DFT results

Within r2SCAN, NbRh7 (Fm-3m) is found to have a magnetic moment per formula unit of 0.00 μB.

Within r2SCAN+U, Tl4SrMn3F12 (Im-3m) is found to have a net moment m per formula unit of 0.00 μ_B.

YHgInS4 (Imma) was studied in r2SCAN, where its total spin moment per formula unit equals 0.00 μB.

ScOsBe2B2 (Cmmm) was studied in r2SCAN, where its net moment per formula unit equals 0.00 μB.

Within optB88-vdW, FePb2 (P42/mnm) (remark: not the ground state) is found to have a net magnetisation of 1.73 μB per formula unit.

rutile PdF2 (P42/mnm) was studied in HSE06, where its net magnetic moment equals 0.00 μB per formula unit.

Within r2SCAN, Zr5NbMn6 (Immm) is found to have a total magnetic moment of 15.47 μB/formula unit.

Within r2SCAN, BiSbO4 (Pnna) is found to have a net moment m per formula unit of 0.00 μ_B.